First-principles data

| compound | space group | case | functional | remark | result |
|---|---|---|---|---|---|
| Fe7Co | C2/m | - | r²SCAN | - | density 8.05 g/cm³ |
| PbBi2MgO8 | P-42_1m, tetragonal | - | r²SCAN | - | density 8.23 g/cm³; energy above competing phases 29 meV/atom; cohesive energy 3.92 eV/atom |
| Sr2Au6Sn | C2/m, monoclinic | - | r²SCAN | - | density 11.73 g/cm³; mean distance to the nearest neighbour 2.888 Å; lattice constant a 10.92 Å; lattice constant b 6.443 Å; β of the conventional cell 105.4 °; mean distance from the Au site to its first shell of neighbours 2.969 Å |
| CaTi4SiN3 | Cmcm, orthorhombic | - | r²SCAN | - | density 4.09 g/cm³; energy above competing phases 47 meV/atom; cohesive energy 5.92 eV/atom; states at Fermi level 0.58 per eV per atom |
| Ge6Sb3Te12F | Cm, monoclinic | without spin polarization | r2SCAN+rVV10 | - | density 5.97 g/cm³; cohesive energy 3.02 eV/atom; states at Fermi level 0.394 per eV per atom |
| Na2FeRhO6 | P2_1/c, monoclinic | - | r2SCAN+U | - | density 4.76 g/cm³; energy above competing phases 139 meV/atom; states at Fermi level 0.11 per eV per atom |
| amorphous Ge31As12Te47Se10 | - | - | r2SCAN+rVV10 | a learned potential made the glass | density 5.167 g/cm³; Young's modulus 22.326 GPa; mean coordination 2.743; mean bond length 2.597 Å; formation energy 0.025 eV/atom |
| PrRu2Ge2 | I4/mmm | - | r²SCAN | - | density 8.77 g/cm³; energy above competing phases -124 meV/atom; states at Fermi level 0.41 per eV per atom |
| La12Rh6Bi | Im-3 | - | r²SCAN | - | density 7.31 g/cm³ |
| Zn2Ga10SiAs2Te13 | P1, triclinic | - | r²SCAN | - | density 5.26 g/cm³; energy above competing phases 34 meV/atom; cohesive energy 2.95 eV/atom |
| Ac2InAlO6 | R-3, rhombohedral | - | r²SCAN | - | density 8.84 g/cm³; energy above competing phases 29 meV/atom; cohesive energy 6.17 eV/atom |
| Cu4Sn2BiSb | F222, orthorhombic | - | PBEsol | - | density 8.719 g/cm³; mean distance to the nearest neighbour 2.659 Å; lattice constant a 7.601 Å; lattice constant b 7.666 Å; mean distance from the Cu site to its 6 nearest neighbours 2.696 Å |